Computed values

Compound, Symmetry, Functional, Result, lab value
NbO(AsO4), Pnma, r2SCAN, shear modulus of elasticity 40.8 GPa; E-modulus 110 GPa; Poisson ratio 0.34; mass per unit volume 3.72 g/cm^3; bulk modulus 116 GPa; universal anisotropy index A^U 1.1, -
rock salt YbO, -, r²SCAN+rVV10, shear modulus of elasticity 99 GPa; E-modulus 241 GPa, -
orthorhombic NdFeO3, -, r²SCAN+U, shear modulus of elasticity 85.6 GPa; E-modulus 222 GPa; Poisson ratio 0.30; mass per unit volume 6.90 g/cm^3; bulk modulus 183 GPa; universal anisotropy index A^U 0.17, "density 6.96 g/cm³ (single crystal, X-ray density, X-ray diffraction)"
Mn2TiSi, P4/mmm, r2SCAN, shear modulus of elasticity 82 GPa, -
ScAgIn, P-62m, r2SCAN, shear modulus of elasticity 44.1 GPa; E-modulus 113 GPa; Poisson ratio 0.28; mass per unit volume 7.19 g/cm^3; bulk modulus 85.3 GPa; universal anisotropy index A^U 1.1, -
NaNbSb2O6, Pa-3, r²SCAN+U, shear modulus of elasticity 36 GPa; E-modulus 91 GPa, -
Mn3Sb, P63/mmc, r2SCAN, shear modulus of elasticity 36 GPa; E-modulus 91 GPa, -
TlCuZrSe3, Cmcm, r2SCAN, shear modulus of elasticity 23 GPa; E-modulus 58 GPa, -
SrCaAuBi, F-43m, r²SCAN+rVV10, shear modulus of elasticity 22.1 GPa; E-modulus 56.9 GPa; Poisson ratio 0.29; mass per unit volume 7.68 g/cm^3; bulk modulus 44.2 GPa; universal anisotropy index A^U 0.92, -
CeSi2O6, P-31m, r2SCAN, shear modulus of elasticity 91 GPa; E-modulus 239 GPa, -
MgTe, P6_422, r²SCAN+rVV10, shear modulus of elasticity 15 GPa; E-modulus 39 GPa, -
MgNiSiO4 olivine, -, r²SCAN+U, shear modulus of elasticity 79.3 GPa; E-modulus 201 GPa; Poisson ratio 0.27; mass per unit volume 4.04 g/cm^3; bulk modulus 141 GPa; universal anisotropy index A^U 0.17, -
NbSn2, Fddd, r2SCAN, shear modulus of elasticity 49 GPa; E-modulus 128 GPa, -
C12H32N2O20P4Sn6, P-1, r²SCAN+rVV10, shear modulus of elasticity 13.5 GPa; E-modulus 34.4 GPa; Poisson ratio 0.27; mass per unit volume 2.90 g/cm^3; bulk modulus 23.1 GPa; universal anisotropy index A^U 1.6, -
SrTiSi3O9, P-6c2, r2SCAN, shear modulus of elasticity 60.8 GPa; E-modulus 156 GPa; Poisson ratio 0.29; mass per unit volume 3.35 g/cm^3; bulk modulus 120 GPa; universal anisotropy index A^U 0.06, -
BaMg2ZnSe4, Cmcm, r²SCAN+rVV10, shear modulus of elasticity 25.9 GPa; E-modulus 67.2 GPa; Poisson ratio 0.29; mass per unit volume 4.90 g/cm^3; bulk modulus 53.9 GPa; universal anisotropy index A^U 1.1, -